Simulation summary

Formula	Symmetry	Theory	Remark	Total magnetic moment [μB/formula unit]
TaO	Pm-3m	PBE	-	0.00
NbVO4	Cmm2	r²SCAN+U	-	0.00
L21 GdPd2In	-	MS-B86bl	other calculations of this phase find no net moment	7.24
Ag3VS4	P-43m	r2SCAN	-	0.00
MnGe2SeTe2	P3m1	HSE06	not the ground state	5.00
SrReF6	R-3	r2SCAN	other calculations of this phase find no net moment	3.00
InAl2Sb3	Cc	r2SCAN	-	0.00
NbCu3	Pm-3m	PBEsol+SOC	doubtful; another spin order may be lower	0.96
Na2CdSiO4	Pmn2_1	r2SCAN	-	0.00
MnAlSi	P4/nmm	r²SCAN+rVV10	-	2.12
Mg2HfV2O6	Pnma	r²SCAN+U	-	0.00
La3FeAu	C2/m	HSE06	other calculations of this phase find no net moment	2.26
ZnMnO2	Cm	r²SCAN+U	-	0.00
TaNbMn2Ni4	P4/mmm	r2SCAN	another spin order may be lower	5.65
Na2Zn(CO3)2	R-3	r2SCAN	-	0.00
Li2MgCl4	Imma	r²SCAN+rVV10	-	0.00